Simulation summary

SnGe₅Si₂ (space group P3m1, trigonal) by PET-OMat-S (machine-learned potential) -> unit cell volume 194.8 Å³, number of atoms in the cell 8
V₆AlZn (space group Amm2, orthorhombic) by DFT-r2SCAN -> unit cell volume 215.9 Å³, number of formula units Z 2
SrHfF₆ (space group Fm3̄m, cubic) by HSEsol -> unit cell volume 676.5 Å³, number of formula units Z 4
VRuSi (space group F4̄3m, cubic) by DFT-PBEsol -> unit cell volume (Z = 4) 181.2 Å³, volume per atom 15.10 Å³
double perovskite Ba2MnWO6 (space group Fm-3m) by DFT-PBEsol (remark: not the ground state) -> unit cell volume 541.4 Å³, number of formula units Z 4
MnNiAl2 (space group P4/mmm) by DFT-PBE -> unit cell volume (Z = 1) 50.37 Å³, volume per atom 12.59 Å³
D022 VNi₃ (space group I4/mmm, tetragonal) by DFT-r2SCAN -> unit cell volume (Z = 2) 86.80 Å³
RbVOBr₂Cl₂ (space group C2, monoclinic) by DFT-PBEsol -> unit cell volume (Z = 2) 385.6 Å³